DFT results

Crystal	Symmetry	Case	Functional	Result
rhombohedral ordered Ga<sub>0.5</sub>Al<sub>0.5</sub>P	R3m	-	r2SCAN	conduction-band density-of-states effective mass 1.3 mₑ; effective DOS N<sub>c</sub> (T = 300 K) 3.7e+19 cm⁻³; CB1–CB2 separation 0.18 eV; m<sub>h</sub>* 0.51 mₑ; hole density-of-states effective mass 1.5 mₑ; valence-band effective DOS at 300 K 4.7e+19 cm⁻³
rhombohedral Al<sub>2</sub>Ga<sub>2</sub>N<sub>3</sub>P	R3m	(0001) plane strained biaxially by -0.5%	r2SCAN	calculated bandgap energy 0.00 eV
tetragonal Ti<sub>2</sub>VRu intermetallic	P4/mmm	-	r²SCAN + spin-orbit coupling	m<sub>orb</sub>(V) for M ∥ c -0.022 Bohr magnetons; μ<sub>orb</sub> of V (spins ∥ a) -0.021 Bohr magnetons
C8H20BiCuI5N	P-1	-	r²SCAN+rVV10	mean Bader effective charge Q<sub>B</sub> of N -0.99 e; mean Bader effective charge Q<sub>B</sub> of H 0.04 e; mean Bader effective charge Q<sub>B</sub> of Bi 1.18 e; mean Bader effective charge Q<sub>B</sub> of Cu 0.38 e; mean Bader effective charge Q<sub>B</sub> of C 0.11 e; mean Bader effective charge Q<sub>B</sub> of I -0.45 e
aluminum antimonide (110)/tetragonal germanium dioxide (110) heterostructure	-	-	r²SCAN+rVV10 with HSE06 band edges	valence-band offset (AlSb minus GeO<sub>2</sub>) 3.28 eV; conduction-band offset (AlSb minus GeO<sub>2</sub>) 1.08 eV
Pb(OH)I	Pnma	I vacancy	r²SCAN with HSE06 band edges	unpaired-electron count n<sub>unp</sub> at a net charge of +1 0.00; unpaired-electron count n<sub>unp</sub> at a net charge of 0 1; unpaired-electron count n<sub>unp</sub> at a net charge of -1 0.00
rhombohedral AlB<sub>6</sub>O<sub>18</sub>Sr<sub>6</sub>Y	R-3	B-site vacancy	r²SCAN with HSE06 band edges	zero-phonon transition energy for electron capture by the q = -2 defect 3.56 eV; relaxation energy for electron capture in charge state -2 1.38 eV; average phonon energy for electron capture in charge state -2 50 meV; S (Huang–Rhys, lower bound) for e⁻ capture at q = -2 27.4; classical ΔE<sub>b</sub> for nonradiative electron capture at charge -2 0.86 eV; PL peak position for radiative electron capture by the -2 charge state 2.18 eV
hexagonal C<sub>2</sub>SiV<sub>3</sub>	P6<sub>3</sub>/mmc	-	r2SCAN	CIE 1976 lightness 70; a* 6; yellowness (b*) -3; C* (CIELAB color) 7
vacancy-ordered double perovskite Rb2SeBr6	Fm-3m	-2.4% uniaxial strain along [111]	HSE06	unit-cell parameter a 10.70 Å; mass per unit volume 3.954 g cm⁻³; mean nearest-neighbor separation 2.824 Å; minimum distance from Rb to its nearest neighbors 3.740 Å; distance from rubidium to the furthest atom in its first coordination sphere 3.822 Å; mean transverse normal strain 0.576 %
monoclinic S<sub>2</sub>SeSn<sub>3</sub>	C2/c	-	r²SCAN+rVV10	real part of the dielectric function at 633 nm 19; imaginary relative permittivity (2nk) at 633 nm 31
monoclinic MnCoSi<sub>2</sub> (manganese cobalt silicide)	P2<sub>1</sub>	-	r2SCAN	spontaneous magnetization 0.54 T; DOS spin polarization at E<sub>F</sub> -68 %
Fm-3m Al(100) on Pnma PdSi(011)	-	-	r²SCAN+rVV10	work of separation W<sub>sep</sub> 2.15 J m⁻²; shortest film–substrate distance 2.41 Å; interfacial contact potential -0.522 eV